ordered Ga0.2Al0.8N (space group No. 160) by DFT-r2SCAN => average volume per atom 10.6 A^3/atom
Sr3AuGa3Ge2 (space group No. 189) by DFT-r2SCAN => Sr-4d N(E_F) per eV per Sr atom 0.16, Au-5d N(E_F) per eV per Au atom 0.060, Ga-4s N(E_F) per eV per Ga atom 0.063, Ga-4p N(E_F) per eV per Ga atom 0.18, Ge-4s N(E_F) per eV per Ge atom 0.022, Ge-4p N(E_F) per eV per Ge atom 0.24
In2AsSe (space group No. 166) by DFT-r2SCAN => elastic constant C11 115 GPa, elastic constant C12 41.3 GPa, elastic constant C13 44.5 GPa, elastic constant C33 112 GPa, elastic constant C44 36.1 GPa, elastic constant C14 2.5 GPa
Hg2CdTe3 (space group No. 9) by r2SCAN + SOC (remark: The undoped crystal's own electrons and holes change the coefficient by 10 μV/K or more up to 10¹⁹ per cm³ at 300 K, up to 10¹⁹ at 600 K and up to 10²⁰ at 900 K, and the second set's often at heavier doping and lower temperature too. Those values, of which some even have their sign reversed, hang on the gap, and on giving electrons and holes the same relaxation time. r2SCAN can close a real gap. HSE06 gives these bands a gap of 0.18 eV) => intrinsic electron or hole concentration at 300 K 7.2e+17 cm^-3, intrinsic electron or hole concentration at 600 K 2.8e+18 cm^-3, intrinsic electron or hole concentration at 900 K 6.7e+18 cm^-3
LaAu2Ge2 (space group No. 129) by DFT-r2SCAN => elastic shear modulus 29.8 GPa, elastic modulus (E) 81.6 GPa, ν 0.37, ρ_calc 10.7 g/cm³, bulk modulus under hydrostatic loading 102 GPa
AgBi2SnS5 (space group No. 36), 119Sn Mössbauer effect by r2SCAN+rVV10 => Sn Mössbauer isomer shift with respect to CaSnO3 or SnO2 2.49 mm/s, quadrupole splitting ΔE_Q of Sn 0.08 mm/s, zz component of the Sn electric-field-gradient tensor in its principal axis system -0.86 ×10²¹ V/m², tin electric field gradient (EFG) asymmetry parameter 0.61
YNiSi2 (space group No. 63) by DFT-r2SCAN => elastic shear modulus 72.9 GPa, elastic modulus (E) 184 GPa, ν 0.27, ρ_calc 5.24 g/cm³, bulk modulus under hydrostatic loading 130 GPa, universal anisotropy index (5G_V/G_R + K_V/K_R − 6) 0.25
CaGe4O9 (space group C2) by r2SCAN with HSE06 band edges => Fermi-level limit for hole doping measured upward from the top of the valence band 2.43 eV, n-type pinning energy below the conduction band minimum 0.44 eV
SmGa2 (space group P6/mmm), (10-11) surface by DFT-r2SCAN => vacuum work function 3.98 eV
Pd4Pt5Zn (space group P4/mmm) by DFT-r2SCAN => real part of the relative permittivity at 633 nm -19, optical dielectric constant (imaginary part, 633 nm) 22
Zn4Se2STe (space group No. 121) by r2SCAN+D4 => enthalpy of formation -0.80 eV per atom
Na2Mg2FeH8 (space group No. 55) by DFT-r2SCAN => average on-site force constant of Na 39 N/m, average on-site force constant of Mg 113 N/m, average on-site force constant of Fe 492 N/m, average on-site force constant of H 79 N/m
AsP3 (space group No. 6), temperature: 300 K by r2SCAN+rVV10 => third-order anharmonic force in classically sampled thermal configurations as a percent of the harmonic force 16, percentage share of four-phonon interactions in the scattering of heat-conducting phonons 6, tunnelling contribution as a percentage of thermal conductivity 1
Li2HgTl (space group No. 123) by r2SCAN+rVV10 => average volume per atom 18.7 A^3/atom
C10H10ClNO3 (space group No. 4) by r2SCAN+rVV10 => mean atoms-in-molecules (AIM) basin volume for C 8.9 Å^3, mean atoms-in-molecules (AIM) basin volume for H 5.7 Å^3, mean atoms-in-molecules (AIM) basin volume for O 15.4 Å^3, mean atoms-in-molecules (AIM) basin volume for N 10.7 Å^3, mean atoms-in-molecules (AIM) basin volume for Cl 30.7 Å^3
chalcopyrite In0.5Ga0.5P, electrons in the conduction band by HSE06 + SOC => 300 K Seebeck coefficient when doped to 1e+18 carriers per cubic centimeter -215 uV/K, 300 K Seebeck coefficient when doped to 1e+19 carriers per cubic centimeter -73 uV/K, 300 K Seebeck coefficient when doped to 1e+20 carriers per cubic centimeter -91 uV/K
Fe5B2P (space group No. 140) by DFT-r2SCAN => magnetisation μ_0M computed with the r²SCAN functional 1.66 T, self-consistent anisotropy field B_a at the r2SCAN level 0.3 T, upper bound on (BH)_max from self-consistent r2SCAN 283 kJ/m³, self-consistent r2SCAN magnetic hardness parameter 0.28
Ca3Pb4Se7 (space group No. 146) by r2SCAN+rVV10, without spin-orbit coupling, over all directions => electron band mass 0.38 m0
Mg5AgZn2 (space group No. 140) by DFT-r2SCAN => lightness (L*) 94, a* (CIELAB colour) 0.00, b* value 0.00, CIELAB chroma 1
La2Cu3Zn5 (space group No. 72) by DFT-r2SCAN => La-5d N(E_F) per eV per La atom 1.10, La-4f N(E_F) per eV per La atom 0.12, Cu-3d N(E_F) per eV per Cu atom 0.080, Zn-3d N(E_F) per eV per Zn atom 0.010
stannite-type Cu2CdSiTe4 by r2SCAN+rVV10 => average on-site force constant of Cu 70 N/m, average on-site force constant of Cd 76 N/m, average on-site force constant of Si 171 N/m, average on-site force constant of Te 131 N/m
Sr2ScBi2 (space group No. 72) by r2SCAN+rVV10 => largest spin magnetic moment in an atom-centered sphere 0.59 μ_B
WNi3 (space group No. 194) by DFT-r2SCAN => reflectivity at 589 nm 64.25 %, refractive index at a wavelength of 589 nm 5.198, k at 589 nm 4.444, refractive index at a wavelength of 193 nm 1.149, k at 193 nm 2.264
NbOI3 (niobium(V) oxytriiodide) (space group No. 5), temperature: 600 K by r2SCAN+rVV10 => frequency at which the normalised accumulated lattice thermal conductivity for 100 nm crystallites reaches 50% 149 1/cm, frequency at which the normalised accumulated lattice thermal conductivity for 100 nm crystallites reaches 90% 751 1/cm
Ti2Cr (space group No. 139) by DFT-r2SCAN => absorption cross section per particle volume (C_abs/V) for a small sphere immersed in water, 400 to 700 nm 13 μm²/μm³, absorption cross section per particle volume (C_abs/V) for a small sphere immersed in water, 700 to 1350 nm 4.2 μm²/μm³
ScMn2Al5 (space group No. 139) by DFT-PBEsol => 300 K current-weighted mean free path of conduction electrons 12 nm, absolute spin polarisation of the current 0.0 %
BeO (beryllium monoxide) (space group No. 223) by DFT-PBEsol => minimum optical phonon frequency ω_min at the Γ point (imaginary modes negative) 323.2 1/cm, isotropic average of the lattice thermal conductivity tensor at 300 K 66.35 W/mK, mean phonon thermal conductivity κ_ph at 300 K, excluding phonon-isotope scattering 66.50 W/mK; vs expt.: BeO (P63mc): thermal conductivity 250 W/(m K) (substrate)
Zr3Pt2In3 (space group No. 189) by DFT-r2SCAN => ω_p 3.11 eV, root-mean-square Fermi velocity 3.94 ×10⁵ m/s, ρ_0λ product 22.1 ×10⁻¹⁶ Ω m², min. plasma freq. 2.31 eV, ω_p,max 4.28 eV, resistivity scaling figure of merit ρλ for the best axis 13.2 ×10⁻¹⁶ Ω m²
Li4VTe3O12 (space group No. 3) by DFT-r2SCAN => modulus of the V atomic spin moment with SO coupling 0.79 μ_B
UO2(H2PO2)2·H2O (space group No. 14) by r2SCAN+rVV10 => closest H–O contact distance 0.97 angstrom, closest H–P contact distance 1.40 angstrom, closest P–O contact distance 1.52 angstrom, closest U–O contact distance 1.78 angstrom
YScSe2 (space group No. 166) by DFT-r2SCAN => ε_2 at 3 eV excluding the intraband (Drude) term 0.90, ε_2 at 5 eV excluding the intraband (Drude) term 7.1
MoZn3 (space group No. 194), (0001) surface, 11.1 Å thick film by DFT-HSE06 => theoretical bandgap 0.00 eV